Computed values

[r2SCAN+rVV10, against HSE06's band edges] Ag₂CdSnSe₃S (space group Cm, #8), Pd(Ag) center: deepest defect level measured from the nearest band edge = 0.30 eV, donor level below the CBM = 0.52 eV, classical capture barrier height in the configuration coordinate diagram = 0.17 eV, peak position of the acceptor luminescence band = 0.34 eV
[r2SCAN+rVV10, against HSE06's band edges] ordered WSe₀.₅S₁.₅ (space group Cmce, #64), Hᵢ center: deepest defect level measured from the nearest band edge = 0.39 eV, donor level below the CBM = 0.39 eV, acceptor ionisation energy (E_A − E_V) = 1.16 eV, formation energy of H_i⁺ at the VBM = 1.30 eV
[r2SCAN, against HSE06's band edges] Bi2Si2O7 (space group C2/m), B on Si's site: deepest defect level measured from the nearest band edge = 0.83 eV, acceptor ionisation energy (E_A − E_V) = 0.83 eV